First-principles data

Formula, Symmetry, Case, Functional, Contribution of {001} to the surface area of the equilibrium crystal shape (ECS) [%]
LaCu₂Sn₂, "P4/nmm, tetragonal", -, r2SCAN meta-GGA, 2.4
Sr₄UON₄, "I4/m, tetragonal", face: (0 0 1), r2SCAN meta-GGA, 39